When B2SbAs (P-4m2, #115) is calculated with DFT-PBE, the cell volume (Z = 1) is 64.15 Å³ and the volume per atom is 16.04 Å³.

We ran DFT-r2SCAN on Ta2W6NbMo (Amm2, #38) and found that its unit cell volume (Z = 2) is 327.8 Å³ and its volume per atom is 16.39 Å³.

When CsH (Cmcm, #63) is calculated with r²SCAN+rVV10, the volume of the conventional unit cell is 225.6 Å³, the number of atoms in the cell is 8 and the volume per atom is 28.20 Å³.

When DyAl3 (Pm-3m, #221) is calculated with DFT-r2SCAN, the conventional cell volume is 75.80 Å³, the number of formula units Z is 1 and the volume per atom is 18.95 Å³.

When greenockite (CdS) is calculated with DFT-PBEsol, the cell volume is 100.3 Å³, the number of formula units Z is 2 and the volume per atom is 25.08 Å³.

We ran DFT-r2SCAN on Hf3Pd4As4 (Immm, #71) and found that its cell volume (Z = 2) is 378.2 Å³ and its volume per atom is 17.19 Å³.

When LuBi(BO3)2 (P21/m) is calculated with DFT-r2SCAN, the volume of the unit cell is 219.8 Å³ and the number of atoms in the cell is 20.

We ran r²SCAN+rVV10 on RbAuTe (Pnma) and found that its unit cell volume (Z = 4) is 428.4 Å³.

When Ti2Mo2CN (I-4m2, #119) is calculated with MACE-MPA-0 (machine-learned potential), the volume of the unit cell is 156.8 Å³ and the number of atoms in the cell is 12.

When NbS2 (P63/mmc, #194) is calculated with GFN1-xTB (tight binding), the unit cell volume (6 atoms) is 93.75 Å³ and the volume per atom is 15.62 Å³.

We ran DFT-r2SCAN on W7Mo (R-3m) and found that its unit-cell volume (hexagonal axes, 48 atoms) is 762.2 Å³.

When MgHf2C (P63/mmc, #194) is calculated with MS-B86bl, the unit cell volume (8 atoms) is 146.0 Å³.

When Mn3C6N8S3 (P-6) is calculated with r²SCAN+U+rVV10, the cell volume is 292.0 Å³ and the number of formula units Z is 1.

We ran MACE-MPA-0+D3(BJ) (machine-learned potential) on GeSi2O6 (C2, #5) and found that its unit cell volume is 233.7 Å³, its number of formula units Z is 2 and its volume per atom is 12.99 Å³.

We ran rev-vdW-DF2 on Sb4Se4TeS (C2/m, #12) and found that its unit cell volume is 550.2 Å³ and its number of atoms in the cell is 20.

We ran DFT-PBEsol on CoNiCu (Cm) and found that its unit-cell volume is 128.5 Å³ and its number of formula units Z is 4.

We ran PET-OMat-S (machine-learned potential) on ErTlSe2 (R-3m, #166) and found that its unit-cell volume (hexagonal axes) is 348.7 Å³ and its number of formula units Z is 3.

We ran DFT-r2SCAN on RaBiPtO6 (P312, #149) and found that its cell volume V (9 atoms) is 153.8 Å³ and its volume per atom is 17.09 Å³.

We ran rev-vdW-DF2 on Sc2Ge2S5 (P-3m1) and found that its unit-cell volume is 186.0 Å³ and its number of atoms in the cell is 9.

We ran DFT-HSE06 on ordered AlSb0.5As0.5 (I-42d, #122) and found that its conventional cell volume (16 atoms) is 415.0 Å³.

We ran DFT-HSE06 on Te2O5 (P21212, #18) and found that its cell volume V (28 atoms) is 408.5 Å³.

We ran DFT-r2SCAN on BiSb (R3m, #160) and found that its cell volume V (hexagonal axes) is 205.1 Å³ and its number of formula units Z is 3.

When InNbF8 (P4/mmm, #123) is calculated with r²SCAN+rVV10, the volume of the unit cell (10 atoms) is 128.5 Å³.

We ran MACE-MPA-0+D3(BJ) (machine-learned potential) on LaOI (P4/nmm, #129) and found that its cell volume V is 152.1 Å³ and its number of atoms in the cell is 6.

We ran DFT-r2SCAN on MgRh4Al3 (P4/mmm, #123) and found that its conventional cell volume (8 atoms) is 107.7 Å³ and its volume per atom is 13.46 Å³.

We ran rev-vdW-DF2 on Pb5Ge3O8 (Cm, #8) and found that its conventional cell volume is 567.6 Å³ and its number of formula units Z is 2.

We ran r²SCAN+rVV10 on YPtSb (F-43m) and found that its conventional cell volume is 282.2 Å³ and its number of formula units Z is 4.

We ran DFT-PBEsol on AlGa3Te6 (R-3, #148) and found that its unit cell volume (hexagonal axes) is 796.8 Å³ and its number of formula units Z is 3.

When Ta2Se (P4/nmm, #129) is calculated with HSE06+D3(BJ), the cell volume (6 atoms) is 103.8 Å³.

We ran PET-MAD-S 1.6+D3(BJ) (machine-learned potential) on Cs3Ag3As2 (R-3m) and found that its volume of the unit cell (hexagonal axes, 24 atoms) is 773.4 Å³ and its volume per atom is 32.23 Å³.

When CsNO2 (P3121, #152) is calculated with r²SCAN+rVV10, the cell volume V is 230.2 Å³, the number of atoms in the cell is 12 and the volume per atom is 19.18 Å³.

When ScAgSe2 (C2/m, #12) is calculated with PET-OMat-S+D3(BJ) (machine-learned potential), the volume of the conventional unit cell (16 atoms) is 361.6 Å³.